## Ca2Ni7GaP3 (I-4m2)
r2SCAN results
imaginary part of the interband dielectric function at 3 eV: 7.3
imaginary part of the interband dielectric function at 5 eV: 5.7

## ScNbRu2 (211) surface (Fm-3m)
r2SCAN results
specific surface energy: 2.66 J/m^2

## Fe2PdAl2B2 (100) surface (Cmmm), 4.3 Å film
r2SCAN results
specific surface energy: 2.58 J/m^2

## SrCr2(SeO3)4 (P2/m)
r2SCAN+U results
C11: 91.2 GPa
C12: 31.7 GPa
C13: 30.5 GPa
C22: 203 GPa
C23: 33.4 GPa
C33: 91.8 GPa